LiClO4 (space group Pnma)
functional: MS2
theoretical electronic band gap: 6.88 eV

YbNaF₄ (space group P1, No. 1)
functional: r2SCAN meta-GGA
cell volume per atom: 11.7 Å3/atom

Ge₃As₂P (space group C2/m, No. 12)
functional: MACE-MPA-0+D3(BJ) (machine-learned potential)
heat of formation: -0.02 eV/atom

LiCaBi (space group Pnma)
functional: r²SCAN+rVV10
G: 27.3 GPa
elastic modulus (E): 65.0 GPa
Poisson ratio: 0.19
density: 5.53 g/cm^3
bulk modulus: 34.1 GPa
universal anisotropy index A^U: 0.52

CdCuAgSiSe₄ (space group I-4, No. 82)
functional: r2SCAN meta-GGA
bulk modulus: 61 GPa

Zn3Se2Te (space group Imm2), -3% biaxial strain in the (001) plane
functional: GGA-PBEsol
remark: doubtful
⟨ε∞⟩: 8.086
n_avg (long-wavelength limit, mean over directions): 2.844

vacancy-ordered double perovskite Cs₂TeBr₆, electrons as charge carriers
functional: r²SCAN with spin–orbit coupling
peak thermoelectric power factor per relaxation time at room temperature: 11 ×10¹⁰ W/(m K² s)
peak thermoelectric power factor per relaxation time at 600 K: 25 ×10¹⁰ W/(m K² s)
peak thermoelectric power factor per relaxation time at 900 K: 33 ×10¹⁰ W/(m K² s)

Ti₇LaO₁₂ (space group P1, No. 1)
functional: r²SCAN+U
heat of formation: -3.20 eV/atom

LaNiN (space group P42/mmc)
functional: r2SCAN meta-GGA
reflectance at 450 nm: 42 %
reflectance at 550 nm: 45 %
reflectance at 633 nm: 48 %
reflectance at 650 nm: 48 %

PbCaK₂Cl₆ (space group P2₁/c, No. 14)
functional: r²SCAN+rVV10
energy above the convex hull: 22 meV atom⁻¹
cohesive energy (E_coh): 3.70 eV/atom
density: 3.06 g/cm^3
spin-orbit-corrected formation energy per atom: -2.168 eV/atom

La3MnInS7 (space group P63)
functional: r2SCAN meta-GGA
root-mean-square displacement of La along one axis at 0 K: 0.038 Å
root-mean-square displacement of Mn along one axis at 0 K: 0.051 Å
root-mean-square displacement of In along one axis at 0 K: 0.041 Å
root-mean-square displacement of S along one axis at 0 K: 0.053 Å

Zn4P6N12Se (space group I-43m), (100) surface, ending in half a plane of P over 2 Zn, from the bulk band edges
functional: HSE06 hybrid DFT
valence band maximum below the vacuum level: 7.24 eV

α-Al2O3 (space group R-3c), Zn on Al's site next to Zn on Al's site
functional: r2SCAN meta-GGA
minimum computed energy of the pair at 3.85 Å relative to the pair at its shortest separation (total charge -2): -0.21 eV

Ga₂NP (space group P-4m2, No. 115)
functional: r2SCAN meta-GGA
remark: doubtful
static relative permittivity: 12.7

ZrHfS₂Se₂ (space group Cm, No. 8), +1% uniaxial strain along [010]
functional: HSE06+D3
lowest optical phonon frequency at Γ (imaginary shown as negative): 61.50 1/cm

ZnAg₂Tc (space group Fm-3m, No. 225)
functional: r2SCAN meta-GGA
cell volume per atom: 16.2 Å3/atom